First-principles data

K3MnO3I [P63/m] was studied in r²SCAN, where its theoretical density equals 3.02 g/cc and its E_coh per atom equals 3.83 eV atom⁻¹.
Within r2SCAN+rVV10, Ba3GeBr2 [Immm] is found to have a theoretical density of 4.64 g/cc, an energy relative to competing phases of -12 meV per atom, an E_coh per atom of 3.90 eV atom⁻¹ and a D(EF) of 0.10 per eV per atom.
Within GGA-PBEsol, TiTaC2 [P4/mmm] is found to have a theoretical density of 10.01 g/cc, an average nearest-neighbour interatomic distance of 2.180 Å, an a-axis length of 3.101 Å, a unit-cell parameter c of 4.361 Å and a ⟨d⟩ from the Ta site to its 6 NNs of 2.189 Å.
Experiment gives In2TiO5 (Pnma) a density of 6280 kg/m³. Within optB86b-vdW, In2TiO5 [C2] is found to have a theoretical density of 5.61 g/cc.
FeZrF6 [Immm] was studied in r2SCAN+U, where its theoretical density equals 3.20 g/cc and its energy relative to competing phases equals 22 meV per atom.
Li2AuGa [F-43m] was studied in r²SCAN, where its theoretical density equals 7.93 g/cc, its E_coh per atom equals 2.88 eV atom⁻¹ and its D(EF) equals 0.28 per eV per atom.
Ti5Cu3As6 [P-3m1] was studied in r²SCAN, where its theoretical density equals 6.33 g/cc, its E_coh per atom equals 4.38 eV atom⁻¹ and its D(EF) equals 0.504 per eV per atom.
Within r2SCAN+U, K2MnVCl6 [R-3] is found to have a theoretical density of 2.67 g/cc and an energy relative to competing phases of 21 meV per atom.
As measured, NaVO3 (C2/c) has a density of 2.91 g/cm³ (α, monoclinic, single crystal, directly measured). α-NaVO3 [C2/c] was studied in r²SCAN, where its theoretical density equals 2.92 g/cc, its energy relative to competing phases equals -63 meV per atom and its E_coh per atom equals 5.36 eV atom⁻¹.
TiWO4 [I41md] was studied in r2SCAN+U, where its theoretical density equals 7.39 g/cc and its energy relative to competing phases equals 18 meV per atom.
Within GGA-PBE, Cs2LiGdI6 [Fm-3m] is found to have a theoretical density of 4.42 g/cc, an energy relative to competing phases of 13 meV per atom and an E_coh per atom of 2.93 eV atom⁻¹.
Within r2SCAN+rVV10, InSiI5 [C2/c] is found to have a theoretical density of 4.35 g/cc, an energy relative to competing phases of 69 meV per atom and an E_coh per atom of 2.54 eV atom⁻¹.
Within GGA-PBE, CsLuCl4 [I41/a] is found to have a theoretical density of 3.19 g/cc, an energy relative to competing phases of 78 meV per atom and an E_coh per atom of 3.94 eV atom⁻¹.
LiMoSbO6 [Pbcn] was studied in r²SCAN, where its theoretical density equals 5.26 g/cc, its energy relative to competing phases equals 101 meV per atom and its E_coh per atom equals 4.86 eV atom⁻¹.
Sr2CoO3F [P4/nmm] was studied in GGA-PBE, where its theoretical density equals 5.15 g/cc, its energy relative to competing phases equals 46 meV per atom, its E_coh per atom equals 5.06 eV atom⁻¹ and its D(EF) equals 0.55 per eV per atom.
Within r2SCAN+rVV10, Li6ZnSi3 [P-6m2] is found to have a theoretical density of 1.98 g/cc, an energy relative to competing phases of 48 meV per atom, an E_coh per atom of 2.82 eV atom⁻¹ and a D(EF) of 0.10 per eV per atom.
NaMg4GaP4 [C2/m] was studied in LAK, where its theoretical density equals 2.62 g/cc.
Within r2SCAN+rVV10, MgZnSi2O6 orthopyroxene is found to have a theoretical density of 3.79 g/cc, an energy relative to competing phases of -1 meV per atom and an E_coh per atom of 5.84 eV atom⁻¹.
Within r²SCAN, Li4CuNBr2 [Immm] is found to have a theoretical density of 3.20 g/cc and an E_coh per atom of 3.24 eV atom⁻¹.
kesterite Ag2ZnGeSe4 was studied in r2SCAN+rVV10, where its theoretical density equals 5.69 g/cc, its energy relative to competing phases equals 6 meV per atom and its E_coh per atom equals 3.24 eV atom⁻¹.
fluorite-type PtGa2 [Fm-3m] (-2% biaxial strain in the (110) plane) was studied in GGA-PBEsol, where its theoretical density equals 10.87 g/cc, its average nearest-neighbour interatomic distance equals 2.540 Å, its minimum distance from Pt to its nearest neighbors equals 2.540 Å, its longest Pt bond length in the first coordination shell equals 2.565 Å and its perpendicular strain ε⊥ along the (110) normal equals 2.478 %.
Within GGA-PBE, Sn2GeO6 [P42/mnm] is found to have a theoretical density of 6.46 g/cc, an energy relative to competing phases of 28 meV per atom and an E_coh per atom of 4.78 eV atom⁻¹.
Within r2SCAN+rVV10, YZnPSe [P63mc] is found to have a theoretical density of 4.88 g/cc and an E_coh per atom of 4.40 eV atom⁻¹.
pyrite-type CdS2 [Pa-3] was studied in r2SCAN+rVV10, where its theoretical density equals 4.66 g/cc, its energy relative to competing phases equals 20 meV per atom and its E_coh per atom equals 3.00 eV atom⁻¹.